When Co2SrSbN (Cmcm) is calculated with DFT-r2SCAN, the largest spin moment within a sphere is 1.33 μB.
We ran r2SCAN+U on MnSrF4 (Cmcm) and found that its largest spin moment within a sphere is 4.15 μB.
We ran DFT-r2SCAN on SrMnFeAs2 (I-4m2) and found that its largest spin moment within a sphere is 3.59 μB.
We ran DFT-r2SCAN on Ti6VGa5 (P2/m) and found that its largest spin moment within a sphere is 1.78 μB.
When Cs2Np2SnSe6 (C2/m) is calculated with r2SCAN+rVV10, the largest spin moment within a sphere is 3.10 μB.
We ran r2SCAN+U on Sn2CoBa3O9 (P-3m1) and found that its largest spin moment within a sphere is 3.21 μB.
We ran DFT-r2SCAN on Hf6CoIr5 (P2/m) and found that its largest spin moment within a sphere is 1.64 μB.
When Zn2CoMo (P4mm) is calculated with DFT-r2SCAN, the largest spin moment within a sphere is 1.44 μB.
When Rh3MnLa2P4 (P-4m2) is calculated with DFT-r2SCAN, the largest spin moment within a sphere is 3.63 μB.
We ran DFT-r2SCAN on NiFeTa (Imma) and found that its largest spin moment within a sphere is 2.40 μB and its best other order less best altermagnet is -229 meV per magnetic atom.
When BiMnS2Br (C2/m) is calculated with DFT-r2SCAN, the largest spin moment within a sphere is 4.39 μB.
We ran DFT-r2SCAN on Mn2NpSi2 (I4/mmm) and found that its largest spin moment within a sphere is 3.67 μB.
When Ga3PdCe (Cmcm) is calculated with DFT-r2SCAN, the largest spin moment within a sphere is 0.99 μB.
When CrAsO4 (chromium arsenate) (I41md) is calculated with r2SCAN+U, the largest spin moment within a sphere is 2.35 μB and the best other order less best altermagnet is -1.0 meV per magnetic atom.
We ran r2SCAN+rVV10 on Co4Cs7Se8 (C2/c) and found that its largest spin moment within a sphere is 2.40 μB and its best other order less best altermagnet is -6.2 meV per magnetic atom.
We ran r2SCAN+rVV10 on Fe4Te3Se (P1) and found that its largest spin moment within a sphere is 3.03 μB.
When Nb2Mn4O9 (Cc) is calculated with r2SCAN+U, the largest spin moment within a sphere is 4.17 μB, the mean spin splitting in the top 1 eV of filled states is 0.019 eV, the mean spin splitting in the bottom 1 eV of empty states is 0.021 eV and the best other order less best altermagnet is 1.3 meV per magnetic atom. Measurements on Nb2Mn4O9 (trigonal, P-3c1) find an ordered moment of 5 μB (for Mn, 4.2 K).
We ran DFT-r2SCAN on MoAl3Mg2S8 (R-3m) and found that its largest spin moment within a sphere is 1.99 μB.
When orthorhombic CoLa2O4 (Cmce) is calculated with r2SCAN+U, the largest spin moment within a sphere is 2.48 μB, the mean spin splitting in the top 1 eV of filled states is 0.006 eV, the mean spin splitting in the bottom 1 eV of empty states is 0.006 eV and the best other order less best altermagnet is -0.1 meV per magnetic atom. When it is measured, the ordered moment is 2.9 μB (for Co).
When Eu2YTaO6 (P21/c) is calculated with DFT-r2SCAN, the largest spin moment within a sphere is 6.67 μB and the best other order less best altermagnet is -2.9 meV per magnetic atom.
We ran DFT-r2SCAN on RhInSr2O6 (P21/c) and found that its largest spin moment within a sphere is 0.93 μB and its best other order less best altermagnet is -11 meV per magnetic atom.
When NiCo8S8 (Fm-3m) is calculated with DFT-r2SCAN, the largest spin moment within a sphere is 0.48 μB.
We ran DFT-r2SCAN on V2CSe (P63/mmc) and found that its largest spin moment within a sphere is 0.49 μB.
We ran r2SCAN+U on VNbTaO6 (P-31c) and found that its largest spin moment within a sphere is 2.02 μB.
We ran DFT-r2SCAN on Hf2CoSrN4 (Cmcm) and found that its largest spin moment within a sphere is 1.85 μB.
We ran DFT-r2SCAN on AlCoFeGe (F-43m) and found that its largest spin moment within a sphere is 1.24 μB.
When VGaO2 (C2/m) is calculated with r2SCAN+U, the largest spin moment within a sphere is 1.46 μB.
When MnCa2AsO6 (P21/m) is calculated with r2SCAN+U, the largest spin moment within a sphere is 3.25 μB and the best other order less best altermagnet is -5.0 meV per magnetic atom.
When La2In (P-6m2) is calculated with DFT-r2SCAN, the largest spin moment within a sphere is 0.34 μB.
When Cm2(CN2)3 (C2/m) is calculated with DFT-r2SCAN, the largest spin moment within a sphere is 6.46 μB.
We ran r2SCAN+U+rVV10 on RbAgFeCl5 (C2/c) and found that its largest spin moment within a sphere is 3.87 μB.
We ran r2SCAN+rVV10 on UBeCsSe3 (Cmcm) and found that its largest spin moment within a sphere is 2.66 μB, its mean spin splitting in the top 1 eV of filled states is 0.001 eV and its mean spin splitting in the bottom 1 eV of empty states is 0.017 eV.